At the r2SCAN+rVV10 level, Ag3NbTe4 (P-43m) shows an enthalpy of formation of -0.25 eV atom⁻¹.

According to r²SCAN, CsPt8Si8 (P422) has an enthalpy of formation of -0.64 eV atom⁻¹.

According to r²SCAN, Cr2MgMn2Te5 (P63/mmc) has an enthalpy of formation of -0.52 eV atom⁻¹.

According to r²SCAN, F6PdTlZn (Imma) has an enthalpy of formation of -1.96 eV atom⁻¹.

At the r²SCAN level, Cu4Sn4Zr3 (I-42m) shows an enthalpy of formation of -0.32 eV atom⁻¹.

According to r²SCAN, CoNi7 (P-6m2) has an enthalpy of formation of 0.04 eV atom⁻¹.

At the r²SCAN level, OP2Zr6 (C2/m) shows an enthalpy of formation of -1.44 eV atom⁻¹.

According to r2SCAN+rVV10, Li3AtBr2 (Cc) has an enthalpy of formation of -1.51 eV atom⁻¹.

At the r²SCAN level, LuVF6 (Fm-3m) shows an enthalpy of formation of -3.77 eV atom⁻¹.

According to r²SCAN, Li6Np2O7 (P-1) has an enthalpy of formation of -2.63 eV atom⁻¹.

At the PBEsol level, As3PRh4Ti4 (Pm) shows an enthalpy of formation of -1.02 eV atom⁻¹.

At the PBEsol level, N4NbO2TaY2 (Pm) shows an enthalpy of formation of -1.99 eV atom⁻¹.

At the LDA level, LuOPZn (R-3m) shows an enthalpy of formation of -2.01 eV atom⁻¹.

According to r2SCAN+rVV10, ClF3Te (P41) has an enthalpy of formation of -1.85 eV atom⁻¹.

At the r²SCAN level, Cu2GeLa2Sn (P-6m2) shows an enthalpy of formation of -0.69 eV atom⁻¹.

At the PBEsol level, Hg6Se2Te3S (C2) shows an enthalpy of formation of -0.08 eV atom⁻¹.

According to r2SCAN+rVV10, C12H11N3OS (P-1) has an enthalpy of formation of -0.04 eV atom⁻¹.

At the r²SCAN level, Mn5PdPt6 (Immm) shows an enthalpy of formation of -0.67 eV atom⁻¹.

According to r2SCAN+rVV10, Br6MgNaPm (P-31c) has an enthalpy of formation of -1.90 eV atom⁻¹.

At the PBE+D3 level, half-Heusler HfPtSn shows an enthalpy of formation of -0.94 eV atom⁻¹.

At the r2SCAN+U level, CrIrO4 (P2/c) shows an enthalpy of formation of -1.53 eV atom⁻¹.

At the r²SCAN level, AgScZn11 (C2/m) shows an enthalpy of formation of -0.14 eV atom⁻¹.

According to PBEsol, Cu4Li3NaS4 (C2/m) has an enthalpy of formation of -0.71 eV atom⁻¹.

According to TPSS, HgK2Se4Si (I-42m) has an enthalpy of formation of -0.80 eV atom⁻¹.